Ba-Pt-Al compound BaPtAl2 [R3m] by GGA-PBEsol -> ΘD (elastic) 239.2 K